{"compound": "orthorhombic HoFeO₃", "method": "r2SCAN+U shifted to the HSE06 gap", "remark": "4f levels left out", "photon energy hν at the 1 per micron onset of direct absorption [eV]": 3.73, "calculated energy difference ΔE (absorption onset minus band gap) [eV]": 0.08, "photon energy hν at the 10 per micron onset of direct absorption [eV]": 3.94, "direct optical absorption coefficient α at λ = 589 nm [per μm]": 0.00, "η_max of an ideal 0.5 μm thick solar cell (direct transitions only) [%]": 0.5}
{"compound": "K₂LiMnCl₅", "space_group": "Cmc2₁", "method": "r2SCAN+U+rVV10 shifted to the HSE06 gap", "photon energy hν at the 1 per micron onset of direct absorption [eV]": 5.50, "calculated energy difference ΔE (absorption onset minus band gap) [eV]": 0.15, "photon energy hν at the 10 per micron onset of direct absorption [eV]": 6.37, "direct optical absorption coefficient α at λ = 589 nm [per μm]": 0.00, "η_max of an ideal 0.5 μm thick solar cell (direct transitions only) [%]": 0.0}
{"compound": "Na3AsOS3", "space_group": "Cmc21", "method": "r2SCAN shifted to the HSE06 gap", "photon energy hν at the 1 per micron onset of direct absorption [eV]": 3.67, "calculated energy difference ΔE (absorption onset minus band gap) [eV]": 0.26, "photon energy hν at the 10 per micron onset of direct absorption [eV]": 4.03, "direct optical absorption coefficient α at λ = 589 nm [per μm]": 0.00, "η_max of an ideal 0.5 μm thick solar cell (direct transitions only) [%]": 0.7}
{"compound": "LiYI₄", "space_group": "C2/m", "method": "r2SCAN+rVV10 shifted to the HSE06 gap", "photon energy hν at the 1 per micron onset of direct absorption [eV]": 3.93, "calculated energy difference ΔE (absorption onset minus band gap) [eV]": 0.89, "photon energy hν at the 10 per micron onset of direct absorption [eV]": 4.18, "direct optical absorption coefficient α at λ = 589 nm [per μm]": 0.00, "η_max of an ideal 0.5 μm thick solar cell (direct transitions only) [%]": 1.4}